Computed values

## AlGa4Fe in I4/mcm, +2% uniaxial strain parallel to [110]
PBEsol results
mean strain normal to the load axis: -0.493 %

## Zn2HgBe2Se5 in R3m, -1.5% uniaxial strain parallel to [11-20]
r²SCAN results
mean strain normal to the load axis: 0.414 %